First-principles data

DFT (r2SCAN) gives a (110) slab of Al1 Ni1 P1 (F-43m) (11.5 Å film) a mean distance to the nearest neighbour of 2.312 Å, a distance between the film's outermost nuclei of 9.760 Å and a shortest distance between two atoms of 2.259 Å.